Calculated properties

Calculations on Heusler Co2NbGa (j: 0.0, double counting: fixed, bands: pbesol, kelvin: 600) with PBEsol+DMFT at 600 K with J = 0 eV and a fixed double counting yield a magnetic ions' share of the states at the poorer edge of the gap by DMFT, taken as 0 if there is no gap or a wide band sets it of 0.00 %.

With r2SCAN meta-GGA, we obtain for CuZn2(PO4)2 in I4cm a net magnetic moment of 0.00 μB per atom.